{"formula": "B2S4Sr", "sg": "#14", "xc": "r2SCAN", "axial strain εa (%) at a volume strain of 1%": 0.35, "percentage b-axis strain at 1% volumetric strain": 0.22, "percent change in lattice parameter c per 1% change in volume": 0.29}
{"formula": "tetragonal Ge3Nb5", "xc": "r2SCAN", "axial strain εa (%) at a volume strain of 1%": 0.32, "percent change in lattice parameter c per 1% change in volume": 0.37}
{"formula": "Al3Fe", "sg": "#136", "xc": "r2SCAN", "axial strain εa (%) at a volume strain of 1%": 0.24, "percent change in lattice parameter c per 1% change in volume": 0.52}
{"formula": "GaGeSr", "sg": "#194", "xc": "r2SCAN", "axial strain εa (%) at a volume strain of 1%": 0.24, "percent change in lattice parameter c per 1% change in volume": 0.52}
{"formula": "chalcopyrite CuInSe2", "sg": "#122", "xc": "r2SCAN", "axial strain εa (%) at a volume strain of 1%": 0.34, "percent change in lattice parameter c per 1% change in volume": 0.32}
{"formula": "LaFeSi", "sg": "P4/nmm", "xc": "r2SCAN", "axial strain εa (%) at a volume strain of 1%": 0.23, "percent change in lattice parameter c per 1% change in volume": 0.54}
{"formula": "BeO", "sg": "#176", "xc": "r2SCAN", "axial strain εa (%) at a volume strain of 1%": 0.36, "percent change in lattice parameter c per 1% change in volume": 0.27}
{"formula": "In2Se3", "sg": "P-3m1", "xc": "r2SCAN+rVV10", "axial strain εa (%) at a volume strain of 1%": 0.14, "percent change in lattice parameter c per 1% change in volume": 0.72}
{"formula": "AuBr4Rb", "sg": "#14", "xc": "r2SCAN+rVV10", "axial strain εa (%) at a volume strain of 1%": 0.22, "percentage b-axis strain at 1% volumetric strain": 0.41, "percent change in lattice parameter c per 1% change in volume": 0.29}
{"formula": "Ba3CrN3", "sg": "#176", "xc": "r2SCAN", "axial strain εa (%) at a volume strain of 1%": 0.55, "percent change in lattice parameter c per 1% change in volume": -0.11}
{"formula": "Br2Ca3Cu2O4", "sg": "#139", "xc": "r2SCAN+rVV10", "axial strain εa (%) at a volume strain of 1%": 0.06, "percent change in lattice parameter c per 1% change in volume": 0.88}
{"formula": "Li(O2)4", "sg": "P2/m", "xc": "r2SCAN+rVV10", "axial strain εa (%) at a volume strain of 1%": 0.33, "percentage b-axis strain at 1% volumetric strain": 0.43, "percent change in lattice parameter c per 1% change in volume": 0.30}
{"formula": "TlCdCl3", "sg": "Pnma", "xc": "r2SCAN+rVV10", "axial strain εa (%) at a volume strain of 1%": 0.49, "percentage b-axis strain at 1% volumetric strain": 0.22, "percent change in lattice parameter c per 1% change in volume": 0.29}
{"formula": "Bi2O13P4", "sg": "#15", "xc": "r2SCAN", "axial strain εa (%) at a volume strain of 1%": 0.33, "percentage b-axis strain at 1% volumetric strain": 0.32, "percent change in lattice parameter c per 1% change in volume": 0.26}
{"formula": "BaNiO2", "sg": "#63", "xc": "r2SCAN+U", "axial strain εa (%) at a volume strain of 1%": 0.37, "percentage b-axis strain at 1% volumetric strain": 0.22, "percent change in lattice parameter c per 1% change in volume": 0.41}
{"formula": "Ni2Sc2Sn", "sg": "#127", "xc": "r2SCAN", "axial strain εa (%) at a volume strain of 1%": 0.27, "percent change in lattice parameter c per 1% change in volume": 0.45}
{"formula": "ThOs2Si2", "sg": "I4/mmm", "xc": "r2SCAN", "axial strain εa (%) at a volume strain of 1%": 0.29, "percent change in lattice parameter c per 1% change in volume": 0.42}
{"formula": "BiO6RuTi", "sg": "#149", "xc": "r2SCAN", "axial strain εa (%) at a volume strain of 1%": 0.21, "percent change in lattice parameter c per 1% change in volume": 0.59}
{"formula": "HfMgO3", "sg": "#161", "xc": "r2SCAN", "axial strain εa (%) at a volume strain of 1%": 0.30, "percent change in lattice parameter c per 1% change in volume": 0.40}
{"formula": "La5V2O12", "sg": "C2", "xc": "r2SCAN+U", "axial strain εa (%) at a volume strain of 1%": 0.18, "percentage b-axis strain at 1% volumetric strain": 0.46, "percent change in lattice parameter c per 1% change in volume": 0.38}
{"formula": "MgHgTe2", "sg": "P3m1", "xc": "r2SCAN+rVV10", "axial strain εa (%) at a volume strain of 1%": 0.34, "percent change in lattice parameter c per 1% change in volume": 0.33}
{"formula": "GeHfRu", "sg": "#189", "xc": "r2SCAN", "axial strain εa (%) at a volume strain of 1%": 0.32, "percent change in lattice parameter c per 1% change in volume": 0.37}
{"formula": "MoSi2-type Ti2Pd", "sg": "I4/mmm", "xc": "r2SCAN", "axial strain εa (%) at a volume strain of 1%": 0.28, "percent change in lattice parameter c per 1% change in volume": 0.45}